First-principles data

Q: What does MACE-MPA-0 (machine-learned potential) give for O₃PtSr (Imma, orthorhombic)?
A: The volume of the conventional unit cell is 262.9 Å³, the number of formula units Z is 4 and the volume per atom is 13.14 Å³.

Task: estimate the DFT-PBEsol result for LuSe2 (P4/nmm).
Answer: volume of the conventional unit cell (6 atoms) 127.2 Å³ and volume per atom 21.20 Å³